Calculated properties

cubic LuKFr<sub>2</sub>I<sub>6</sub> (Fm-3m, cubic); SCAN+rVV10; volume of the unit cell (40 atoms): 1926 Å³
β-Sn (I4<sub>1</sub>/amd, tetragonal); LDA; volume of the unit cell (4 atoms): 104.8 Å³
EuNiIO6 (P312); r2SCAN; volume of the unit cell (9 atoms): 115.1 Å³
low quartz (SiO<sub>2</sub>); vdW-DF-cx; volume of the unit cell: 108.2 Å³; number of formula units Z: 3; volume per atom: 12.02 Å³
Heusler Ga<sub>2</sub>IrLi; PBEsol; volume of the unit cell (Z = 4): 219.6 Å³; volume per atom: 13.72 Å³
tetragonal AlW<sub>4</sub>Ta<sub>5</sub> (P4/mmm, tetragonal); PBEsol; volume of the unit cell (Z = 1): 165.1 Å³
monoclinic YLuO<sub>3</sub> (P2<sub>1</sub>/m, monoclinic); PBEsol; volume of the unit cell (Z = 2): 158.4 Å³
rhombohedral BiIn<sub>2</sub>Cu (R3m, rhombohedral); r2SCAN; volume of the unit cell (hexagonal axes, Z = 3): 296.7 Å³; volume per atom: 24.73 Å³
monoclinic CrCoAs<sub>2</sub>S<sub>2</sub> (P2<sub>1</sub>, monoclinic); r2SCAN; volume of the unit cell (Z = 2): 191.0 Å³
orthorhombic PtZrSi<sub>2</sub> (Pmn2<sub>1</sub>, orthorhombic); PET-OMAD-S (machine-learned potential); volume of the unit cell: 123.5 Å³; number of formula units Z: 2; volume per atom: 15.44 Å³
BAlAsSb (Pmm2); PET-OMat-S (machine-learned potential); volume of the unit cell: 85.12 Å³; number of atoms in the cell: 4
hexagonal NbS (P-6m2, hexagonal); MS2; volume of the unit cell: 30.98 Å³; number of atoms in the cell: 2
tetragonal IrEuGeH (P4/nmm, tetragonal); r2SCAN; volume of the unit cell: 133.4 Å³; number of formula units Z: 2; volume per atom: 16.68 Å³
tetragonal SrSbSe<sub>2</sub>F (P4/nmm, tetragonal); SevenNet-l3i5+D3(BJ) (machine-learned potential); volume of the unit cell (Z = 2): 236.6 Å³
Ca2PtGeP4 (P1); r2SCAN; volume of the unit cell: 338.2 Å³; number of formula units Z: 2; volume per atom: 21.14 Å³
orthorhombic Ga<sub>9</sub>ZnV<sub>4</sub> (Cmmm, orthorhombic); r2SCAN; volume of the unit cell (28 atoms): 431.2 Å³
rhombohedral CoCa<sub>4</sub>O<sub>5</sub> (R-3m, rhombohedral); r²SCAN+rVV10; volume of the unit cell (hexagonal axes, Z = 3): 378.9 Å³
orthorhombic SnPd<sub>2</sub>Ca<sub>2</sub> (Immm, orthorhombic); HISS; volume of the unit cell (10 atoms): 232.0 Å³; volume per atom: 23.20 Å³
tetragonal RuHf<sub>2</sub>N<sub>3</sub> (I4/mmm, tetragonal); HSE06; volume of the unit cell: 133.1 Å³; number of atoms in the cell: 12
cubic Sr<sub>4</sub>Te<sub>3</sub>Se (Pm-3m, cubic); SevenNet-l3i5 (machine-learned potential); volume of the unit cell: 290.9 Å³; number of formula units Z: 1
TaTi2WMo2 (P4/mmm); MACE-MPA-0 (machine-learned potential); volume of the unit cell (Z = 1): 98.26 Å³
rhombohedral KNO<sub>3</sub> (R3m, rhombohedral); SCAN; volume of the unit cell (hexagonal axes): 222.0 Å³; number of atoms in the cell: 15
Rb2NbVS4 (P-6m2); r2SCAN; volume of the unit cell: 164.2 Å³; number of formula units Z: 1
tetragonal Zr<sub>3</sub>Si<sub>2</sub> (P4/mbm, tetragonal); PBE; volume of the unit cell (Z = 2): 186.9 Å³